Compound  Symmetry  Method  Minimum beryllium–sulfur bond distance d_min [Å]  Minimum copper–sulfur bond distance d_min [Å]  Minimum tin–sulfur bond distance d_min [Å]
Cu2BeSnS4  I-42m  r²SCAN  2.13  2.29  2.44